Computed values

With LDA, we obtain for GeTeSe (space group No. 164) (remark: doubtful: it includes the strain energy of another functional's geometry) a formation enthalpy of -0.04 eV per atom.
Calculations on BaSrMg$_{2}$SeS$_{3}$ (space group No. 25) with PET-OMat-S (machine-learned potential) yield a formation enthalpy of -1.70 eV per atom.
Calculations on Ta$_{3}$Te (space group No. 129) with r²SCAN yield a formation enthalpy of -0.19 eV per atom.
With r²SCAN, we obtain for SrPd$_{4}$Si$_{12}$ (space group No. 204) a formation enthalpy of -0.16 eV per atom.